* tetragonal platinum chromium hafnium oxide (PtCrHfO₆) (No. 102): r2SCAN with spin–orbit coupling orbital moment μL of Pt for spins parallel to the c axis 0.000 μ_B, orbital moment μL of Cr for spins parallel to the c axis -0.056 μ_B, orbital contribution to the Cr magnetic moment with spins oriented along the a axis -0.028 μ_B